DFT results

AlCu₂InSSe₃ (#1)
functional: r2SCAN + spin-orbit coupling
remark: The undoped crystal's own electrons and holes change the coefficient by 10 μV/K or more up to 10¹⁹ per cm³ at 900 K, and the second set's often at heavier doping and lower temperature too. Those values hang on the gap, and on giving electrons and holes the same relaxation time. r2SCAN usually makes a gap too narrow. HSE06 gives these bands a gap of 1.55 eV
intrinsic carrier concentration at 600 K: 1.4e+16 per cm³
intrinsic carrier concentration at 900 K: 4e+17 per cm³

TlBa2SbO6 (Fm-3m)
functional: HSE06 + spin-orbit coupling
intrinsic carrier concentration at 900 K: 1.1e+17 per cm³